| Compound | Space group | System | Functional | Workfunction [eV] |
|---|---|---|---|---|
| AuSn₂ | C2/c | (0 0 1) surface plane, 6.4 Å thick | HISS | 4.5 |